First-principles data

B1 Bi1 Hf2 (P63/mmc, #194)
functional: r²SCAN+rVV10
unit-cell volume (Z = 2): 151.9 Å³

2H-aluminum nitride
functional: DFT-PBEsol
unit-cell volume (Z = 2): 41.92 Å³

Ti-Ta-Nb-Co compound TiTaNb2Co8 (R3m, #160)
functional: PET-OMat-S (machine-learned potential)
unit cell volume (hexagonal axes, Z = 3): 451.3 Å³

AgCd2GaS2Se2 (Cm)
functional: SevenNet-0+D3(BJ) (machine-learned potential)
volume of the conventional unit cell: 397.5 Å³
number of atoms in the cell: 16

Y4InN5 (yttrium indium nitride) (P2/m, #10)
functional: DFT (r2SCAN)
unit cell volume (Z = 6): 891.0 Å³

SmSI-type hafnium nitride chloride
functional: r²SCAN+rVV10
unit cell volume (hexagonal axes): 304.0 Å³
number of atoms in the cell: 18
volume per atom: 16.89 Å³

Br2 Cl1 In1 Sn1 (Imm2, #44)
functional: r²SCAN+rVV10
cell volume (10 atoms): 291.3 Å³

ordered Ba0.5Sr0.5TiO3 (P4/mmm, #123)
functional: DFT (r2SCAN)
conventional cell volume: 123.4 Å³
number of atoms in the cell: 10

CdPtH6 (cadmium platinum hydride) (R-3, #148)
functional: SevenNet-l3i5 (machine-learned potential)
cell volume V (hexagonal axes, Z = 3): 249.2 Å³

Pb2HfSnO6 (lead hafnium tin oxide) (P4mm, #99)
functional: DFT-PBEsol
unit cell volume: 138.5 Å³
number of formula units Z: 1

Rh2Ge (rhodium germanide) (Fm-3m, #225)
functional: DFT (r2SCAN)
conventional cell volume (Z = 4): 186.5 Å³
volume per atom: 15.54 Å³

CuHg2GaSe4 (copper mercury gallium selenide) (C2, #5)
functional: DFT (r2SCAN)
conventional cell volume (16 atoms): 407.2 Å³

Cl6 F8 Nb1 O2 Te2 V1 (Pm, #6)
functional: r²SCAN+rVV10
conventional cell volume (Z = 1): 363.2 Å³

Ti3O (titanium oxide) (Cmcm, #63)
functional: DFT (r2SCAN)
unit cell volume (16 atoms): 231.2 Å³
volume per atom: 14.45 Å³

SrBi2TiO6 (strontium bismuth titanium oxide) (R32, #155)
functional: DFT-PBEsol
volume of the unit cell (hexagonal axes, Z = 3): 483.9 Å³

H1 Hg1 S1 (P21/c, #14)
functional: r²SCAN+rVV10
conventional cell volume: 234.6 Å³
number of formula units Z: 4

Mg5 S2 Se3 (P-1, #2)
functional: r²SCAN+rVV10
cell volume: 765.6 Å³
number of formula units Z: 4

UPdSi (uranium palladium silicide) (Pnma, #62)
functional: DFT (r2SCAN)
cell volume: 230.3 Å³
number of atoms in the cell: 12

Hf-Hg-Cu compound HfHgCu4 (F-43m, #216)
functional: hybrid DFT (HSE06)
conventional cell volume (24 atoms): 345.4 Å³
volume per atom: 14.39 Å³

Si2Sb2H7 (P-1)
functional: DFT (r2SCAN)
volume of the unit cell (Z = 2): 418.4 Å³

LiYTe2 (lithium yttrium telluride) (P-3m1, #164)
functional: DFT (r2SCAN)
volume of the unit cell (Z = 1): 115.4 Å³

SnLa2TiO6 (tin lanthanum titanium oxide) (P21/c, #14)
functional: DFT-PBEsol
unit cell volume: 281.6 Å³
number of atoms in the cell: 20

Cs2SnI6 (Fm-3m)
functional: optB86b-vdW
cell volume: 1561 Å³
number of atoms in the cell: 36
volume per atom: 43.35 Å³

kesterite Cu2ZnSnSe4 (I-4)
functional: DFT (r2SCAN)
volume of the conventional unit cell: 369.8 Å³
number of atoms in the cell: 16
volume per atom: 23.11 Å³

W5Te8 (C2/m)
functional: PET-OMat-S (machine-learned potential)
unit cell volume: 631.7 Å³
number of formula units Z: 2

Fe2Ga2Ge3 (iron gallium germanide) (I4/mmm, #139)
functional: DFT (r2SCAN)
conventional cell volume: 210.8 Å³
number of atoms in the cell: 14

tin selenide (SnSe) (F-43m, #216)
functional: DFT-PBEsol
cell volume V: 295.3 Å³
number of formula units Z: 4

osbornite (titanium nitride)
functional: DFT (LDA)
volume of the conventional unit cell: 72.72 Å³
number of atoms in the cell: 8
volume per atom: 9.089 Å³

Mg16IrAl12 (R3m)
functional: DFT (r2SCAN)
volume of the conventional unit cell (hexagonal axes, 87 atoms): 1670 Å³

RbLiHgTe2 (rubidium lithium mercury telluride) (I-4m2, #119)
functional: MS0
volume of the unit cell: 323.9 Å³
number of atoms in the cell: 10

Ta-V-Mo compound TaV3Mo4 (Pmmm, #47)
functional: HISS
unit cell volume (Z = 1): 117.2 Å³

Nb-Au-Ga compound NbAuGa2 (P4/mmm, #123)
functional: DFT (r2SCAN)
unit-cell volume (Z = 1): 64.92 Å³